Calculated properties

compound; symmetry; theory; result
triclinic Li10Ni27Sn3O40; P1, triclinic; r2SCAN+U; "volumetric mass density 5.97 g cm⁻³; energy above the lowest-energy combination of other phases 47 meV per atom"
orthorhombic LuO(NO3); Pcca, orthorhombic; r2SCAN+D4; calculated direct gap E_g^dir 3.16 eV